## Bi4As2Se3S [Cm]
DFT-r2SCAN results
volume of the unit cell: 565.3 Å³
number of formula units Z: 2